Calculated properties

Q: What does r²SCAN+SOC give for monoclinic ordered In0.75Al0.25P0.625As0.375 in #8?
A: The energy of formation is -0.45 eV per atom.

Task: estimate the r2SCAN result for orthorhombic gallium niobate in #30.
Answer: energy of formation -2.54 eV per atom

Task: estimate the r2SCAN result for tetragonal Sc4Pd3Ag in #123.
Answer: energy of formation -0.75 eV per atom

Q: What does r²SCAN+rVV10 give for orthorhombic RbCu2Br2Cl in #63?
A: The energy of formation is -0.98 eV per atom.

Task: estimate the PET-OMat-S (machine-learned potential) result for FeN2 in Pnnm.
Answer: energy of formation 0.09 eV per atom

Task: estimate the r2SCAN result for monoclinic ordered Hf0.5Zr0.5PtS4 in #12 (remark: doubtful: it includes the strain energy of another functional's geometry).
Answer: energy of formation -1.13 eV per atom

Task: estimate the r2SCAN result for FeSn2 in I4/mcm.
Answer: energy of formation 0.12 eV per atom

Task: estimate the r2SCAN result for InGaPSb in P21/m.
Answer: energy of formation -0.02 eV per atom

Task: estimate the MACE-MPA-0 (machine-learned potential) result for rhombohedral Sr2Al3Sn in #166.
Answer: energy of formation -0.33 eV per atom

Task: estimate the HSE06 result for rhombohedral Ti2SiC in #160.
Answer: energy of formation -0.88 eV per atom

Task: estimate the r²SCAN+rVV10 result for orthorhombic AgCd2InS4 in #65.
Answer: energy of formation -0.65 eV per atom

Q: What does r2SCAN give for tetragonal ScCo4Sn2Ge4 in #121?
A: The energy of formation is -0.16 eV per atom.

Q: What does PBEsol give for hexagonal barium nickel niobate in #194?
A: The energy of formation is -2.70 eV per atom.

Task: estimate the HSE06 result for hexagonal Ni7Si in #187 (remark: doubtful).
Answer: energy of formation -0.24 eV per atom

Task: estimate the r2SCAN result for Rb3Tl3PtO8 in R-3m.
Answer: energy of formation -1.09 eV per atom

Q: What does SevenNet-0+D3(BJ) (machine-learned potential) give for YInSiGeO7 in P1?
A: The energy of formation is -2.52 eV per atom.